formula, space group, case, method, calculated minimum direct band gap [eV]
HfTeHI, R3m, +6.75% shear strain between [1-100] and [0001], DD-PBE0, 2.574